Calculated properties

When hexagonal Nb$_3$VS$_6$ (P6$_3$22, no. 182) is calculated with r²SCAN, the volume of the conventional unit cell (Z = 2) is 356.0 Å³. When orthorhombic Bi$_4$Te$_3$O$_4$ (Amm2, no. 38) is calculated with HSE06, the volume of the unit cell (22 atoms) is 483.4 Å³ and the volume per atom is 21.97 Å³. We ran PBEsol on trigonal Ni$_4$Cu$_3$In$_7$ (P3m1, no. 156) (remark: doubtful) and found that its unit cell volume is 265.8 Å³ and its number of formula units Z is 1. We ran PBEsol on LaYS2 (R-3m) and found that its volume of the unit cell (hexagonal axes) is 267.6 Å³ and its number of formula units Z is 3. When orthorhombic Pt$_5$B$_4$ (Cmcm, no. 63) is calculated with PBE, the volume of the unit cell is 510.5 Å³ and the number of atoms in the cell is 36. We ran r2SCAN+rVV10 on monoclinic RbNbS$_6$ (Cc, no. 9) and found that its unit cell volume is 803.2 Å³ and its number of atoms in the cell is 32. When K3LiI4 (Pm-3m) is calculated with PBE, the unit-cell volume is 339.8 Å³ and the number of formula units Z is 1. We ran r²SCAN on tetragonal BaLaMnO$_4$ (P4/mmm, no. 123) and found that its volume of the unit cell is 204.1 Å³, its number of formula units Z is 2 and its volume per atom is 14.58 Å³. When tetragonal Ag$_2$ZnSiO$_4$ (I$\bar{4}$2m, no. 121) is calculated with r2SCAN+rVV10, the cell volume (Z = 2) is 202.1 Å³ and the volume per atom is 12.63 Å³. We ran GFN1-xTB (tight binding) on trigonal PbBi$_4$Te$_7$ (P$\bar{3}$m1, no. 164) and found that its conventional cell volume (12 atoms) is 363.3 Å³. We ran MACE-MPA-0 (machine-learned potential) on Nb8Fe (Fmmm) and found that its volume of the unit cell is 629.0 Å³ and its number of formula units Z is 4. We ran r2SCAN+U on triclinic Ga$_2$Cr$_3$O$_8$ (P1, no. 1) and found that its volume of the conventional unit cell (13 atoms) is 126.8 Å³ and its volume per atom is 9.750 Å³. When orthorhombic Sn$_2$Se$_3$ (Pnma, no. 62) is calculated with PBE, the volume of the conventional unit cell is 575.4 Å³ and the number of formula units Z is 4. When cubic GdN (Fm$\bar{3}$m, no. 225) is calculated with PET-OMat-S (machine-learned potential), the cell volume V (Z = 4) is 124.2 Å³ and the volume per atom is 15.53 Å³. When trigonal HfO$_2$ (P3$_1$21, no. 152) is calculated with AM05+U, the unit-cell volume (Z = 3) is 219.2 Å³. We ran r²SCAN on monoclinic Ba$_6$RhAg$_2$ (P2$_1$/c, no. 14) and found that its volume of the conventional unit cell is 806.0 Å³, its number of formula units Z is 2 and its volume per atom is 44.78 Å³. When Ti6HfSiC4 (P-6m2) is calculated with r²SCAN, the cell volume V (12 atoms) is 153.9 Å³ and the volume per atom is 12.82 Å³. We ran r²SCAN on alpha-SnS and found that its unit-cell volume is 204.2 Å³ and its number of atoms in the cell is 8. When rhombohedral YZrP$_2$ (R$\bar{3}$m, no. 166) is calculated with PBEsol, the cell volume V (hexagonal axes) is 236.4 Å³ and the number of formula units Z is 3. We ran r²SCAN on tetragonal LiPdH (P4/mmm, no. 123) and found that its cell volume (3 atoms) is 29.91 Å³. When tetragonal Ta$_7$S (P4/nmm, no. 129) is calculated with r2SCAN+D4, the cell volume (16 atoms) is 283.0 Å³. We ran r²SCAN on tetragonal AgGa$_2$AsTe$_2$ (I$\bar{4}$m2, no. 119) and found that its cell volume V is 334.3 Å³, its number of formula units Z is 2 and its volume per atom is 27.86 Å³. When monoclinic BaAg$_2$HfSe$_2$S$_2$ (C2, no. 5) is calculated with r²SCAN, the volume of the conventional unit cell (16 atoms) is 430.3 Å³ and the volume per atom is 26.89 Å³. When orthorhombic CoPd (Pmma, no. 51) is calculated with LDA, the unit-cell volume (4 atoms) is 49.38 Å³. We ran HSE06 on triclinic ZnCdAl$_3$GaO$_8$ (P$\bar{1}$, no. 2) and found that its volume of the unit cell (14 atoms) is 142.9 Å³. When monoclinic CoRuBr$_6$ (C2/m, no. 12) is calculated with rev-vdW-DF2 (remark: doubtful), the volume of the unit cell is 402.6 Å³ and the number of atoms in the cell is 16. We ran r2SCAN+U on monoclinic CaLaMgNbO$_6$ (P2$_1$, no. 4) and found that its volume of the unit cell (Z = 2) is 246.6 Å³. We ran PBEsol on Ca6Cd2N (Fm-3m) and found that its unit cell volume is 992.7 Å³, its number of atoms in the cell is 36 and its volume per atom is 27.58 Å³. When monoclinic Be$_2$Pb$_5$S$_5$Se$_2$ (Cm, no. 8) is calculated with SevenNet-l3i5 (machine-learned potential), the cell volume (Z = 2) is 786.8 Å³. We ran HSE06 on orthorhombic ZnInAsTe (Pmn2$_1$, no. 31) and found that its unit cell volume is 230.0 Å³ and its number of atoms in the cell is 8. When orthorhombic TiOCl (Pmmn, no. 59) is calculated with r2SCAN+U, the unit cell volume (Z = 2) is 107.4 Å³. We ran r²SCAN on orthorhombic CoSiSb (Pmn2$_1$, no. 31) and found that its volume of the unit cell (Z = 2) is 99.90 Å³.